First-principles data

Pt₅AuO₈ [P4̄m2, No. 115] | r²SCAN | volume of the unit cell (14 atoms): 177.2 Å³
BaCaAsI [Pmm2, No. 25] | PET-OMat-S (machine-learned potential) | conventional cell volume: 195.7 Å³ | number of formula units Z: 1 | volume per atom: 48.92 Å³
dimolybdenum trisulfide (Mo₂S₃) [P2₁/m, No. 11] | PET-OMat (a learned potential that was trained on PBE), at its own relaxed structure and not DFT's | cell volume: 166.6 Å³ | number of formula units Z: 2 | volume per atom: 16.66 Å³
La5As4S [Immm] | r²SCAN+rVV10 | unit cell volume (20 atoms): 572.0 Å³ | volume per atom: 28.60 Å³
Pt₂SnVSe₆ [Pnnm, No. 58] | r²SCAN+rVV10 | unit cell volume: 1755 Å³ | number of formula units Z: 8
Cd₂BP₅ [I4̄, No. 82] | GGA-PBE | cell volume (Z = 2): 305.4 Å³
SrZn2 [P4/nmm] | r²SCAN | cell volume V: 148.0 Å³ | number of formula units Z: 2
YInTe₃ [R3m, No. 160] | r²SCAN+rVV10 | unit cell volume (hexagonal axes, 15 atoms): 529.7 Å³
Hf3CoSi3 [Cmcm] | r²SCAN | cell volume V: 440.4 Å³ | number of atoms in the cell: 28
Ga4GeO4 [Cmc21] | HSE | cell volume V: 612.5 Å³ | number of atoms in the cell: 36 | volume per atom: 17.01 Å³
Mg₃Sn [P6₃/mmc, No. 194] | GGA-PBEsol | cell volume (Z = 2): 176.8 Å³
La2Ti3O9 [C2/m] | r²SCAN | cell volume V: 699.4 Å³ | number of atoms in the cell: 56 | volume per atom: 12.49 Å³